DFT results

Nb2PtAl3 [P63/mmc]
functional: r2SCAN
rigidity modulus: 113 GPa
Young modulus: 281 GPa
Poisson coefficient: 0.24
ρ: 8.20 g/cm^3
bulk modulus B: 179 GPa
elastic anisotropy (universal index): 0.02

MnRhSb6 [C2/m]
functional: r²SCAN+rVV10
rigidity modulus: 44.5 GPa
Young modulus: 109 GPa
Poisson coefficient: 0.23
ρ: 7.19 g/cm^3
bulk modulus B: 67.2 GPa
elastic anisotropy (universal index): 0.19

B2Ir5Y2Zn [P4/mbm]
functional: r2SCAN
rigidity modulus: 77.0 GPa
Young modulus: 206 GPa
Poisson coefficient: 0.34
ρ: 14.2 g/cm^3
bulk modulus B: 209 GPa
elastic anisotropy (universal index): 0.93

CuRh2Sn4 [R-3m]
functional: r2SCAN
rigidity modulus: 38.5 GPa
Young modulus: 103 GPa
Poisson coefficient: 0.34
ρ: 8.83 g/cm^3
bulk modulus B: 109 GPa
elastic anisotropy (universal index): 0.59